Simulation summary

## InGa2SnS6 in C2/c
r2SCAN results
volume: 22.4 Å³ per atom

## Na<sub>3</sub>TaS<sub>4</sub> (sodium tetrathiotantalate) in Fdd2
HSE06 results
theoretical minimum vertical gap between the valence and conduction bands: 3.62 eV
theoretical E<sub>g</sub> (with SOC): 3.61 eV
theoretical smallest direct gap including spin–orbit coupling (SOC): 3.61 eV

## HgPd<sub>2</sub>MgSr in I-4m2
PET-MAD-S 1.6 (machine-learned potential) results
remark: without LO-TO splitting
maximum zone-center phonon frequency (no LO-TO splitting): 225 cm-1

## HfZr2C2 in C2/m
r2SCAN results
K<sub>0</sub>: 168 GPa

## Al<sub>2</sub>Pt<sub>2</sub>La in I4/mmm
r2SCAN results
average net Bader charge per La atom: 1.67 e
average net Bader charge per Pt atom: -2.71 e
average net Bader charge per Al atom: 1.87 e

## Ir2Rh in P-3m1
r²SCAN+SOC results
volume: 14.1 Å³ per atom

## PbAl2O4 in Ama2
r2SCAN results
remark: without LO-TO splitting
maximum zone-center phonon frequency (no LO-TO splitting): 892 cm-1

## CdCu<sub>2</sub>GeSeS<sub>3</sub> in Cm, interstitial Pd atom
the study of a defect (r²SCAN, against HSE06's band edges) results
mid-gap defect formation energy in the most favourable chemical-potential limit: 2.08 eV
ΔE<sub>f</sub> of the interstitial (E<sub>F</sub> at mid-gap, μ of the pure element): 1.22 eV

## MnMgCs<sub>2</sub>F<sub>6</sub> in P4/mmm
PBEsol results
Debye temperature (elastic): 357.9 K

## wurtzite GaN in P63mc, In on Ga's site next to Mn on Ga's site
r2SCAN results
binding energy ((In<sub>Ga</sub>-Mn<sub>Ga</sub>)<sup>2+</sup> formed from In<sub>Ga</sub><sup>0</sup> + Mn<sub>Ga</sub><sup>2+</sup>, > 0 is attractive): 0.12 eV
binding energy ((In<sub>Ga</sub>-Mn<sub>Ga</sub>)<sup>+</sup> formed from In<sub>Ga</sub><sup>0</sup> + Mn<sub>Ga</sub><sup>+</sup>, > 0 is attractive): 0.12 eV
binding energy ((In<sub>Ga</sub>-Mn<sub>Ga</sub>)<sup>0</sup> formed from In<sub>Ga</sub><sup>0</sup> + Mn<sub>Ga</sub><sup>0</sup>, > 0 is attractive): 0.13 eV
binding energy ((In<sub>Ga</sub>-Mn<sub>Ga</sub>)<sup>-</sup> formed from In<sub>Ga</sub><sup>0</sup> + Mn<sub>Ga</sub><sup>-</sup>, > 0 is attractive): -0.02 eV

## Sn<sub>2</sub>Pd<sub>8</sub>P in C2/m
r2SCAN results
density of states at the Fermi level: 0.33 per eV per atom

## Ir<sub>2</sub>CoLuB<sub>2</sub> in Cmmm
r2SCAN results
lightness (L*): 78
a* value: -2
b*: 7
chroma in the CIE L*a*b* colour space: 8

## Sn<sub>3</sub>GaPt<sub>4</sub>Y<sub>2</sub> in P-4m2
r2SCAN results
spectral width of the hyperbolic regime: 0.00 eV
mean ε2 over 800–2500 nm (interband only, no Drude term): 29

## SnGaAgSc in Pmmm
PBEsol results
lowest optical phonon frequency at Γ (imaginary shown as negative): 69.13 cm-1
electron-phonon coupling constant λ: 0.371
electron mean free path λ (300 K): 9.935 nm

## Zn<sub>4</sub>SeS<sub>3</sub> in P-43m, antisite Se on the Zn sublattice
DD-RSH-CAM results
ZPL (h⁺ capture at q = -1): 2.53 eV
Franck–Condon relaxation energy on hole trapping by the -1 charge state: 1.41 eV
mean phonon energy of the q → q + 1 hole-capture transition with q = -1: 17 meV
lower bound on the electron–phonon coupling strength (Huang–Rhys S) for hole capture at defect charge -1: 84.9
classical hole capture barrier from the configuration coordinate diagram (initial charge -1): 0.23 eV
peak photon energy emitted if hole capture by the -1 charge state is radiative: 1.13 eV

## SrAs<sub>2</sub> in P2<sub>1</sub>/c
r²SCAN+rVV10 results
K<sub>0</sub>: 39 GPa

## GdCsCl<sub>4</sub> in P-1
r²SCAN+rVV10 results
volume: 30.1 Å³ per atom

## Ru<sub>3</sub>Fe<sub>3</sub>La<sub>2</sub>CaGe<sub>6</sub> in I-4m2
r2SCAN results
mass density: 7.47 g/cm^3
energy relative to competing phases: 55 meV per atom
atomisation energy per atom: 4.92 eV atom⁻¹
electronic DOS g(E<sub>F</sub>): 0.40 per eV per atom

## Cu<sub>2</sub>Mg<sub>2</sub>Sr<sub>3</sub>As<sub>4</sub> in P-3m1, (10-12) slab, top layer a half-occupied layer of Sr, then Cu, from the bulk band edges
HSE06 results
surface ionization energy: 2.81 eV

## GaIn<sub>4</sub>N<sub>2</sub>Sb<sub>3</sub> in R3m
PET-OMat-S (machine-learned potential) results
lowest optical phonon frequency at Γ (imaginary shown as negative): 18.29 cm-1

## Sn<sub>3</sub>Pd<sub>5</sub>Ba<sub>2</sub> in Ibam, (121) slab
r2SCAN results
γ<sub>surf</sub>: 0.86 J/m2

## CrZrSi in Pnma
r2SCAN results
PDOS(E<sub>F</sub>) of zirconium 4d orbitals per eV per atom of Zr: 0.75
PDOS(E<sub>F</sub>) of chromium 3d orbitals per eV per atom of Cr: 0.67
PDOS(E<sub>F</sub>) of silicon 3p orbitals per eV per atom of Si: 0.18

## Pd8Sb3 in R-3c
r2SCAN results
lightness (L*): 80
a* value: -1
b*: 8
chroma in the CIE L*a*b* colour space: 8

## β-Ga<sub>2</sub>O<sub>3</sub>/β-AlGaO<sub>3</sub> heterojunction on a (−201) β-Ga<sub>2</sub>O<sub>3</sub> substrate
a dielectric-dependent hybrid + SOC results
CBO (β-AlGaO<sub>3</sub> relative to β-Ga<sub>2</sub>O<sub>3</sub>): 0.850 eV
theoretical bandgap of β-Ga<sub>2</sub>O<sub>3</sub>: 5.05 eV
theoretical bandgap of β-AlGaO<sub>3</sub>: 6.05 eV

## 10H-SiC in P3m1
r2SCAN results
strongest IR peak position: 800 cm-1
integrated molar absorption coefficient of the strongest IR band: 1671 km/mol
total infrared absorption intensity: 2589 km/mol
largest ω<sub>LO</sub> among the polar modes: 978 cm-1
experiment: SiC (β, F-43m): zone-centre LO phonon 120.5 meV (300 K)

## La4N2Se3 in C2/c
r²SCAN+rVV10 results
La RMS displacement per axis at 298 K: 0.083 Å
N RMS displacement per axis at 298 K: 0.089 Å
Se RMS displacement per axis at 298 K: 0.097 Å

## Al<sub>5</sub>Ag<sub>3</sub>La<sub>2</sub> in Ibam
r2SCAN results
5d-projected electron count per La site in the occupied bands: 2.3
band center ε_5d − E<sub>F</sub> of occupied La states: -1.90 eV
4f-projected electron count per La site in the occupied bands: 0.1
band center ε_4f − E<sub>F</sub> of occupied La states: -1.57 eV
4d-projected electron count per Ag site in the occupied bands: 9.7
band center ε_4d − E<sub>F</sub> of occupied Ag states: -5.55 eV

## ScZnSn in Pnma
r2SCAN results
E<sub>f</sub>: -0.47 eV atom⁻¹

## Cu<sub>2</sub>YSi<sub>2</sub> in I4/mmm
PBEsol results
mass density: 5.92 g/cm^3
energy relative to competing phases: -102 meV per atom
electronic DOS g(E<sub>F</sub>): 0.24 per eV per atom

## Sr<sub>7</sub>H<sub>12</sub>Br<sub>2</sub> in P-6
r2SCAN results
remark: signs depend on the cell's orientation
r<sub>11</sub>: -0.19 pm/V
r<sub>22</sub>: -0.07 pm/V

## TaBiCa<sub>2</sub>O<sub>6</sub> in Fm-3m
HSE06 results
volume: 15.0 Å³ per atom

## In<sub>2</sub>Tl<sub>3</sub>NaBr<sub>6</sub> in C2/m
r²SCAN+rVV10 results
theoretical minimum vertical gap between the valence and conduction bands: 2.03 eV
theoretical E<sub>g</sub> (with SOC): 1.87 eV